Simulation summary

Compound; Symmetry; Functional; Result
Bi24V2O41; P222; r2SCAN; "cell volume V 1088 Å³; number of atoms in the cell 67; volume per atom 16.24 Å³"
CN3TaW3; Pmm2, #25; PBEsol; "cell volume 81.91 Å³; number of atoms in the cell 8"
AgHg2AlTe4; I-42m; r2SCAN; "unit-cell volume 528.6 Å³; number of atoms in the cell 16"
Zr; Ibam; PBEsol; "volume of the unit cell 268.3 Å³; number of atoms in the cell 12"
GeSbScTe4; R3m, #160; rev-vdW-DF2; unit cell volume (hexagonal axes, 21 atoms) 625.2 Å³
In2N4SiZn; Pmn21, #31; r2SCAN; "cell volume (16 atoms) 204.0 Å³; volume per atom 12.75 Å³"
ZrNi4Ga; F-43m; BEEF-vdW; "cell volume V 318.3 Å³; number of formula units Z 4"
mercury zinc oxide (HgZn2O3); Fdd2, #43; HSE06; "unit cell volume 1300 Å³; number of atoms in the cell 96"
radium iridium phosphide (RaIr2P2); P3221, #154; r2SCAN; "volume of the conventional unit cell 304.2 Å³; number of atoms in the cell 15; volume per atom 20.28 Å³"
yttrium silver selenide (YAgSe2); P-421m, #113; r2SCAN; "cell volume 196.9 Å³; number of formula units Z 2; volume per atom 24.61 Å³"
bismuth zirconium selenide (Bi6Zr5Se16); C2/m, #12; rev-vdW-DF2; volume of the unit cell (Z = 2) 1418 Å³
Re2Se7TeW2; Pm, #6; PBE+D3(BJ); "unit cell volume 241.5 Å³; number of formula units Z 1"
Cu2S2Se2SiZn; C2, #5; HSE06; unit cell volume (Z = 2) 317.0 Å³
zirconium titanium selenide (ZrTiSe4); P-4m2, #115; PBEsol; "volume of the conventional unit cell 131.5 Å³; number of formula units Z 1"
indium gallium aluminum phosphide (InGaAlP3); Cm, #8; PBEsol; "cell volume V (12 atoms) 262.0 Å³; volume per atom 21.84 Å³"
cubic FeGaMn2; -; PET-OMat-S (machine-learned potential); unit cell volume (Z = 4) 190.1 Å³
zirconium tantalum tungsten silicide (ZrTaWSi6); P2, #3; PBEsol; "cell volume 130.8 Å³; number of formula units Z 1"
calcium disulphide; I4/mcm, #140; r2SCAN+D3; unit cell volume (12 atoms) 246.2 Å³
Ba3S2Se4Sr3; C2, #5; HISS; "unit cell volume 774.9 Å³; number of formula units Z 2; volume per atom 32.29 Å³"
chromium hafnium titanium oxide (CrHfTiO7); P-3, #147; r2SCAN+rVV10; "volume of the conventional unit cell 508.4 Å³; number of formula units Z 4"
ScIr2In intermetallic; Fm-3m, #225; PBEsol; conventional cell volume (16 atoms) 260.2 Å³
cesium lead magnesium fluoride (Cs4PbMg3F12); R-3m, #166; r2SCAN; unit cell volume (hexagonal axes, Z = 3) 1069 Å³
RhS5Sb3Se3; Cm, #8; rev-vdW-DF2; unit cell volume (Z = 2) 557.5 Å³
vanadium arsenide (V2As3); C2/m, #12; r2SCAN; "cell volume V 358.4 Å³; number of formula units Z 4"
thallium indium iodide (TlIn4I5); Immm, #71; PET-MAD-S 1.6 (machine-learned potential); volume of the conventional unit cell (Z = 2) 844.1 Å³
Sn6Ge5Si; P3m1; r2SCAN; unit cell volume (Z = 1) 343.5 Å³
HfMo2 intermetallic; Fd-3m, #227; rVV10; "cell volume 442.3 Å³; number of formula units Z 8"
Mg2PN3; Cmc21; SCAN+rVV10; unit-cell volume (24 atoms) 255.3 Å³
AlHSiSr; P3m1, #156; PBEsol; unit-cell volume (Z = 1) 73.43 Å³
cesium indium telluride (CsInTe2); C2, #5; PET-OMAD-S (machine-learned potential); unit cell volume (Z = 4) 784.4 Å³
CuAu-type As2GaIn; -; LDA; "volume of the conventional unit cell (4 atoms) 99.43 Å³; volume per atom 24.86 Å³"
zirconium orthogermanate; P-4m2, #115; PBEsol; "volume of the conventional unit cell 63.31 Å³; number of atoms in the cell 6"